Y₂TiPt₃Si₄ in P4̄m2, No. 115 by r²SCAN → density of states at the Fermi level with spin-orbit coupling 0.34 per eV per atom, spin-orbit-corrected cohesive energy E_coh 5.79 eV atom⁻¹